{"compound": "CaTaO4H", "space_group": "Cm, monoclinic", "method": "r2SCAN+rVV10", "volume of the unit cell [Å³]": 175.4, "number of formula units Z": 2, "volume per atom [Å³]": 12.53}
{"compound": "W2Pt", "space_group": "Fm-3m", "method": "EAM (force field)", "volume of the unit cell (12 atoms) [Å³]": 229.7}